DFT results

DFT (r2SCAN) run on rhombohedral Ge4 N3 P5 (R3) finished: unit cell volume (hexagonal axes, 36 atoms) = 507.0 Å³, volume per atom = 14.08 Å³
DFT (r2SCAN) run on gamma-Ni finished: unit cell volume = 42.08 Å³, number of atoms in the cell = 4, volume per atom = 10.52 Å³